Simulation summary

r2SCAN run on Al1 In2 O4 in P2/m finished: unit cell volume = 859.6 Å³, number of atoms in the cell = 70
PBEsol run on orthorhombic magnesium germanium nitride in Pna21 finished: unit cell volume = 188.7 Å³, number of formula units Z = 4
rev-vdW-DF2 run on rock-salt SnSe in Fm-3m (remark: doubtful) finished: unit cell volume (8 atoms) = 218.6 Å³
MACE-MPA-0 (machine-learned potential) run on Fe4Co3Pd in Im-3m finished: unit cell volume = 196.8 Å³, number of formula units Z = 2, volume per atom = 12.30 Å³